Simulation summary

| crystal | space group | method | result |
|---|---|---|---|
| monoclinic SnThK2S4 | #10 | SevenNet-0 (machine-learned potential) | unit cell volume (8 atoms) 230.5 Å³; volume per atom 28.82 Å³ |
| spinel V2MnO4 | - | r2SCAN+U | unit cell volume (Z = 8) 621.0 Å³; volume per atom 11.09 Å³ |